First-principles data

* Ca$_{2}$MnN$_{3}$ (P$\bar{1}$): PBEsol+DMFT electronic specific heat coefficient 10.536 mJ/(mol K²)